{"compound": "film of Sc0.6Sn0.4O1.7 on GaN", "method": "r2SCAN meta-GGA", "remark": "a learned potential made the glass", "insulator density [g/cm³]": 4.615, "insulator's optical permittivity": 3.820}